Computed values

## Cu$_3$Nb$_2$O$_8$ (P-1, #2), T = 300 K
r²SCAN results
median velocity of phonons carrying heat along the worst-conducting direction: 1.7 km s⁻¹
median lifetime of phonons carrying heat along the worst-conducting direction: 13 ps

## RbFe$_2$S$_3$ (Cmcm, #63), T = 600 K
r²SCAN results
median group velocity of heat-carrying phonons along the direction of highest thermal conductivity: 2.2 km s⁻¹
median phonon scattering time for heat-carrying modes in the direction of best heat conduction: 1.4 ps

## Ba$_2$YInSe$_5$ (Cmc2$_1$, #36), T = 600 K
r2SCAN+rVV10 results
median velocity of phonons carrying heat along the worst-conducting direction: 1.3 km s⁻¹
median lifetime of phonons carrying heat along the worst-conducting direction: 8.7 ps

## BiSe$_2$ (bismuth diselenide) (C2/m, #12), T = 300 K
r2SCAN+rVV10 results
median group velocity of heat-carrying phonons along the direction of highest thermal conductivity: 1.3 km s⁻¹
median phonon scattering time for heat-carrying modes in the direction of best heat conduction: 11 ps

## AgBiO$_2$ (P2$_1$/m, #11), T = 300 K
r2SCAN+rVV10 results
median group velocity of heat-carrying phonons along the direction of highest thermal conductivity: 1.6 km s⁻¹
median phonon scattering time for heat-carrying modes in the direction of best heat conduction: 16 ps

## Er(OH)$_2$Cl (P2$_1$/m, #11), T = 300 K
r2SCAN+rVV10 results
median group velocity of heat-carrying phonons along the direction of highest thermal conductivity: 1.9 km s⁻¹
median phonon scattering time for heat-carrying modes in the direction of best heat conduction: 6.6 ps

## BeO (beryllium monoxide) (P6$_3$/m, #176), T = 600 K
r²SCAN results
median velocity of phonons carrying heat along the worst-conducting direction: 4.8 km s⁻¹
median lifetime of phonons carrying heat along the worst-conducting direction: 10 ps

## AgSbS (Pnma, #62), T = 300 K
r2SCAN+rVV10 results
median group velocity of heat-carrying phonons along the direction of highest thermal conductivity: 1.3 km s⁻¹
median phonon scattering time for heat-carrying modes in the direction of best heat conduction: 2.8 ps